DFT results

orthorhombic La3Al3Sn2 (Cmcm, no. 63), 119Sn Mössbauer spectrum by r²SCAN → Sn isomer shift δ (vs. CaSnO3 or SnO2) 1.74 mm/s, QS(Sn) 0.85 mm/s, V_zz(Sn) -9.73 ×10²¹ V/m², electric field gradient asymmetry η at the tin nucleus 0.60